Within r2SCAN+rVV10 shifted to the HSE06 gap, Na2PrHoSe4 in P2/m is found to have a refractive index extrapolated to infinite wavelength of 2.39, an ε_∞ of 5.71, a refractive index at a wavelength of 589 nm of 2.57, a long-wavelength birefringence of 0.143, a birefringence value (Δn) at λ = 589 nm of 0.196 and an E_onset (direct absorption, α = 1/μm) of 3.23 eV. CB electrons in monoclinic In2Ag2TeS3 in C2, no. 5 was studied in HSE06 + SOC, where its thermopower S with 1e+18 carriers/cm³ at 600 K equals -340 μV/K, its thermopower S with 1e+19 carriers/cm³ at 600 K equals -159 μV/K and its thermopower S with 1e+20 carriers/cm³ at 600 K equals -50 μV/K.